According to HSE06, Y3SbBi2 (P-3m1) has a unit cell volume (Z = 1) of 184.7 Å³ and a volume per atom of 30.78 Å³.

At the r2SCAN+SOC level, SrCuPb (I4<sub>1</sub>md) shows a volume of the conventional unit cell (12 atoms) of 331.2 Å³ and a volume per atom of 27.60 Å³.

According to PBE, TiZr<sub>3</sub>O<sub>8</sub> (C222) has a unit cell volume of 332.0 Å³ and a number of formula units Z of 2.

At the PET-OMat-S (machine-learned potential) level, YAuSi (P-62m) shows a unit cell volume (9 atoms) of 178.4 Å³.

According to r2SCAN, zinc telluride has a unit cell volume (Z = 4) of 226.0 Å³.

According to r2SCAN, Pb<sub>3</sub>ZnSTe<sub>3</sub> (Amm2) has a unit cell volume of 520.8 Å³, a number of formula units Z of 2 and a volume per atom of 32.55 Å³.

According to SCAN, In<sub>2</sub>GaAlN<sub>4</sub> (P3m1) has a cell volume V of 105.5 Å³, a number of atoms in the cell of 8 and a volume per atom of 13.19 Å³.

At the r2SCAN level, Sc<sub>2</sub>Cu<sub>2</sub>Zn (P4/mbm) shows a volume of the unit cell (Z = 2) of 167.9 Å³.

According to HSE06, IrPdGeSi (Pmn2<sub>1</sub>) has a cell volume of 119.6 Å³, a number of atoms in the cell of 8 and a volume per atom of 14.95 Å³.

At the r2SCAN level, Li<sub>2</sub>RhGa (F-43m) shows a cell volume V (16 atoms) of 209.9 Å³.

At the HSE12s level, Y<sub>2</sub>VIr<sub>3</sub> (R-3m) shows a unit cell volume (hexagonal axes, 18 atoms) of 315.0 Å³.

At the PET-MAD-S 1.6 (machine-learned potential) level, YSc<sub>5</sub>S<sub>6</sub> (C2/m) shows a unit cell volume of 439.3 Å³ and a number of atoms in the cell of 24.